Computed values

BaAuAl2 (space group Cmcm, #63)
functional: PBEsol with spin–orbit coupling
electrical resistivity at 300 K: 29.0 micro-ohm cm

KMgSb (space group P4/nmm, #129)
functional: HSE06
computed lowest direct bandgap: 1.89 eV

InP(110)/AlInAs2(112) [zincblende (110)] heterointerface, lattice match 2
functional: HSE06
remark: not checked against measurements
valence band offset of InP with respect to AlInAs2: -0.23 eV
conduction band offset of InP with respect to AlInAs2: -0.25 eV

IrO2 (space group Pa-3)
functional: r2SCAN
magnetization: 0.25 T
spin polarization of the density of states at the Fermi level: 22 %

Cs2GaH3P4O14 (space group P21/c)
functional: r2SCAN
C44: 20.6 GPa
C55: 21.0 GPa
C66: 12.9 GPa
C15: -0.8 GPa
C25: 8.4 GPa
C35: 5.4 GPa

PrCd11 (space group Pm-3m, #221)
functional: r2SCAN
N(EF): 0.28 per eV per atom

BiSbTe2Br2 (space group Pm, #6), keeping the BiSbTe2I2 lattice
functional: r2SCAN+D3(BJ)
remark: without LO-TO splitting
highest Γ-point phonon frequency: 173 cm-1

BaCu2Ga (space group R-3m, #166)
functional: r2SCAN
lattice vibrational free energy at 50 K: 21 meV/atom
lattice vibrational free energy at 100 K: 15 meV/atom
lattice vibrational free energy at 200 K: -12 meV/atom
lattice vibrational free energy at 298 K: -50 meV/atom
lattice vibrational free energy at 600 K: -212 meV/atom
lattice vibrational free energy at 1000 K: -486 meV/atom

Ti3Ru2Rh (space group P4/mmm, #123)
functional: r2SCAN
imaginary part of the dielectric constant due to interband transitions at 3 eV: 28
imaginary part of the dielectric constant due to interband transitions at 5 eV: 14

cubic BaSnO3 (space group Pm-3m, #221)
functional: r2SCAN
volumetric mass density: 7.15 g/cc
ΔE vs. competing phases: -35 meV/atom
cohesive energy (E_coh): 5.20 eV per atom
observed: density 7.23 g/cm³ (cubic, calculated from lattice constant)

CaTi4(AsO4)6 (space group R-3, #148)
functional: r2SCAN
shear modulus of elasticity: 44.6 GPa
modulus of elasticity: 108 GPa
Poisson's ratio ν: 0.20
volumetric mass density: 3.64 g/cc
bulk modulus B: 57.9 GPa
universal anisotropy index A^U: 0.37

SrAl2Se4 (space group Cccm, #66)
functional: r2SCAN
r2SCAN Eg w/o SOC: 3.68 eV

Nb2CoAu (space group P4/mmm)
functional: r2SCAN
Nb 4d contribution to N(EF) in states per eV per Nb atom: 1.02
Co 3d contribution to N(EF) in states per eV per Co atom: 0.42
Au 5d contribution to N(EF) in states per eV per Au atom: 0.14

zircon-type ZrSiO4, copper hopping between interstitial positions, charge state +1
functional: HSE06
remark: this method missed its lab check
migration energy Em parallel to [0 0 1]: 0.05 eV

Na3TaSe3S (space group Cm, #8)
functional: PET-OMAD-S (machine-learned potential)
frequency of the lowest Γ-point optical mode (negative values denote imaginary frequencies): 23.67 cm-1

SrCuTeF (space group P4/nmm, #129)
functional: r2SCAN
volume: 20.7 A^3/atom

YGaO3 (space group P6_3/mmc, #194), CB electrons
functional: HSE06 with spin–orbit coupling
Seebeck coefficient at 600 K and a carrier concentration of 1e+18 cm⁻³: -454 μV K⁻¹
Seebeck coefficient at 600 K and a carrier concentration of 1e+19 cm⁻³: -261 μV K⁻¹
Seebeck coefficient at 600 K and a carrier concentration of 1e+20 cm⁻³: -102 μV K⁻¹

Tl3SeAt (space group R-3m, #166)
functional: r2SCAN+rVV10
hull distance: 37 meV/atom
volumetric mass density: 8.42 g/cc
ΔHf (incl. SOC): -0.375 eV per atom

BaPt3Au2 (space group P6/mmm, #191)
functional: r2SCAN
imaginary part of the dielectric constant due to interband transitions at 0.5 eV: 26
imaginary part of the dielectric constant due to interband transitions at 0.75 eV: 16
imaginary part of the dielectric constant due to interband transitions at 1 eV: 18
imaginary part of the dielectric constant due to interband transitions at 1.25 eV: 31
imaginary part of the dielectric constant due to interband transitions at 1.5 eV: 33
imaginary part of the dielectric constant due to interband transitions at 2 eV: 22

BaSrMgAs2 (space group Cmc2_1, #36), CB electrons
functional: r2SCAN with spin–orbit coupling
maximum S²σ/τ at 300 K: 4.6 ×10¹⁰ W/(m K² s)
maximum S²σ/τ at 600 K: 15 ×10¹⁰ W/(m K² s)
maximum S²σ/τ at 900 K: 29 ×10¹⁰ W/(m K² s)

Ba3MoO6 (space group R-3)
functional: r2SCAN
mean on-site interatomic force constant (IFC) for Ba: 108 N/m
mean on-site interatomic force constant (IFC) for Mo: 474 N/m
mean on-site interatomic force constant (IFC) for O: 150 N/m

Cd2OS (space group Cmc2_1, #36)
functional: HSE06 with spin–orbit coupling
600 K thermoelectric power (TEP) without doping: -506 μV K⁻¹
900 K thermoelectric power (TEP) without doping: -323 μV K⁻¹

BaCaTiSnO6 (space group F-43m, #216)
functional: mBEEF
volume: 12.9 A^3/atom

SrYAuSi3 (space group Fmmm)
functional: r2SCAN
C44: 50.3 GPa
C55: 68.4 GPa
C66: 45.8 GPa